{"compound": "triclinic Ag4Hg3Sn2Se9", "space_group": "P1", "method": "r2SCAN + spin-orbit coupling", "remark": "The undoped crystal's own electrons and holes change the coefficient by 10 μV/K or more up to 10¹⁸ per cm³ at 600 K and up to 10¹⁹ at 900 K, and the second set's often at heavier doping and lower temperature too. Those values, of which some even have their sign reversed, hang on the gap, and on giving electrons and holes the same relaxation time. r2SCAN usually makes a gap too narrow. HSE06 gives these bands a gap of 0.95 eV", "undoped conductivity over relaxation time (best conducting, 300 K) [×10¹⁸ per Ω m s]": 8.3e-05, "undoped conductivity over relaxation time (best conducting, 600 K) [×10¹⁸ per Ω m s]": 0.036, "undoped conductivity over relaxation time (best conducting, 900 K) [×10¹⁸ per Ω m s]": 0.34, "undoped conductivity over relaxation time (second, 300 K) [×10¹⁸ per Ω m s]": 6.8e-05, "undoped conductivity over relaxation time (second, 600 K) [×10¹⁸ per Ω m s]": 0.034, "undoped conductivity over relaxation time (second, 900 K) [×10¹⁸ per Ω m s]": 0.34}